hybrid DFT (HSE06) predicts that the (110) Ta4W4Mo3 surface (C2/m) (8.9 Å thin film) (remark: doubtful: it includes the strain energy of another functional's geometry) has an E_surf of 3.48 J/m^2.

DFT (r2SCAN) predicts that the (10-10) surface of YbAgSi (P-62m) (ending in Ag over Si and, on the other side, ending in YbAgSi over Ag) has an average surface formation energy of 1.32 J/m^2 and an average tensile surface stress (τ11 + τ22)/2 of 0.4 N/m.

DFT (r2SCAN) predicts that BeCdSn2As4 (I-4) has a V/N of 25.1 Å³/atom.

r²SCAN+rVV10 with HSE06 band edges gives P63/mmc MgMoN2(0001) on Fd-3m ZnGa2O4(111) a valence-band edge of the film above that of the substrate of 4.19 eV and a conduction-band edge of the film above that of the substrate of 1.05 eV.

DFT (r2SCAN) predicts that BaRh3Ge2 (Imma) has a mean atoms-in-molecules (AIM) charge on Ba of 1.25 e, a mean atoms-in-molecules (AIM) charge on Rh of -0.54 e and a mean atoms-in-molecules (AIM) charge on Ge of 0.18 e.

r²SCAN+rVV10 with HSE06 band edges gives Fd-3m Mg2GeO4(110) on Fd-3m CoCr2O4(110) a valence-band edge of the film above that of the substrate of -2.28 eV and a conduction-band edge of the film above that of the substrate of -0.883 eV.

r²SCAN+rVV10 predicts that the Cr(110)/TiAl-terminated antiperovskite-structured Ti3AlN(001) interface has a W_sep of 3.53 J/m^2, a work of adhesion (lesser of the work of separation and twice the metal surface energy) of 3.53 J/m^2, an equilibrium wetting angle θeq of 83 deg and an interface distance d_int of 2.27 Å.

MACE-MPA-0 (machine-learned potential) predicts that NiTaF6 (P4/mmm) (P4/mmm order with 33% unlike pairs) has a V/N of 16.6 Å³/atom.

Boltzmann equation in r²SCAN+rVV10 predicts that GaSiP (Imm2) has a wave-like tunneling fraction of the lattice thermal conductivity at 300 K from the Boltzmann transport equation with r2SCAN of 0.17 %, a κL,max/κL,min at 300 K (r2SCAN, BTE) of 1.15, a worst-direction phonon thermal conductivity kph at 300 K (Boltzmann transport, r2SCAN) of 47.16 W m⁻¹ K⁻¹, a r2SCAN BTE mode-averaged phonon linewidth normalized by frequency at 300 K of 0.56 % and an average lattice thermal conductivity at 300 K (r2SCAN+rVV10) of 49.7 W m⁻¹ K⁻¹.

DFT-PBEsol predicts that K3NaAu2Bi2 (Pm) (remark: doubtful) has a mean clamped-ion dielectric constant of 11.18 and a long-wavelength refractive index n∞ averaged over polarisation directions of 3.344.

r²SCAN+U predicts that MnCrGeO6 (P42nm) (at 600 K) has a frequency below which phonons contribute 50% of κL of 114 cm^-1 and a frequency below which phonons contribute 90% of κL of 287 cm^-1.

r²SCAN+DMFT at 600 K with U = 4 eV and a fixed double counting, paramagnetic gives Y2RuGe2 (C2/m) (u: 4.0, double counting: fixed, bands: r2scan, kelvin: 600) a DMFT gap in the paramagnetic phase of 0.0 eV, a DMFT mass renormalization of 1.04, a DMFT electronic specific heat coefficient per formula unit of 7.3 mJ/(mol K²), a largest long-lived local moment along one axis in paramagnetic DMFT of 0.07 Bohr magnetons and a highest DMFT-calculated instantaneous local moment along the quantization axis of 1.476 Bohr magnetons.

DFT (r2SCAN) gives Rb2CaF4 (I4/mmm) a conduction-band effective mass parallel to the ab plane of 0.52 m₀ and a me*[001] of 0.60 m₀.

DFT (r2SCAN) gives MgAu8Ga2 (P-1) a calculated SOC-corrected band gap of 0.00 eV.

DFT (r2SCAN) gives Sc3RhGa3Ge2 (P-62m) a reflectance (λ = 450 nm) of 55 %, a reflectance (λ = 550 nm) of 49 %, a reflectance (λ = 633 nm) of 50 % and a reflectance (λ = 650 nm) of 51 %.

r²SCAN+rVV10 predicts that tetragonal ZnGeP2(110) with a tetragonal YSi2(001) overlayer, lattice match 2 (remark: this method failed a lab check: work of separation) has a W_sep of 1.29 J/m^2.

hybrid DFT (HSE06) gives the neutral point defect In_{Na} (site 1 of 2) in Na2YInI6 (R3) (relative to the pure elements, supercell of 30 atoms) a ΔEf of 1.91 eV.

DFT (r2SCAN) predicts that Bi4O5I2 (P21) has an electron effective mass mn* (density of states) of 0.83 m₀, an effective density of states in the conduction band at 300 K of 1.9e+19 cm⁻³, an energy of the next conduction band above the lowest one of 0.02 eV, a mh* of 4.2 m₀, a valence band DOS mass of 6.2 m₀ and an effective density of states in the valence band at 300 K of 3.9e+20 cm⁻³.

DFT (r2SCAN) gives Fe76B16Zr8 metallic glass (remark: a learned potential made the glass) a mass density of 7.29 g/cm³.

DFT (r2SCAN) gives CrFe2Ni (I-4m2) a reflectance (λ = 450 nm) of 61 %, a reflectance (λ = 550 nm) of 58 %, a reflectance (λ = 633 nm) of 59 % and a reflectance (λ = 650 nm) of 60 %.

DFT (r2SCAN) gives Ta3S2 (Aem2) a perceptual lightness L* of 76, an a* of 1, a color parameter b* of 3 and a CIELAB chroma C* of 3.

DFT (r2SCAN) gives Ti11Ir4Ga9 (Cmmm) a Ti 3d PDOS at EF (states/eV/Ti atom) of 0.59, an Ir 5d PDOS at EF (states/eV/Ir atom) of 0.17, a Ga 4s PDOS at EF (states/eV/Ga atom) of 0.012 and a Ga 4p PDOS at EF (states/eV/Ga atom) of 0.13.

DFT-PBEsol predicts that LaGaSe2 (P2_1) (at 1 GPa) has a distance from gallium to the furthest atom in its first coordination sphere of 3.198 Å and a volume change of -1.643 %.

DFT (r2SCAN) predicts that Y3PtN (Cmcm) has a bulk modulus B0 of 104 GPa.